DFT results

Task: estimate the rVV10 result for 2H β-GaSe (biaxially strained by +2% in the (10-10) plane).
Answer: lowest Γ-point phonon frequency excluding acoustic modes (imaginary reported as negative) 12.88 cm⁻¹

Q: What does DFT-r2SCAN give for Na₂LiRhH₆ (space group #164) (biaxially strained by -1.6% in the (0001) plane)?
A: The lowest Γ-point phonon frequency excluding acoustic modes (imaginary reported as negative) is 138.8 cm⁻¹.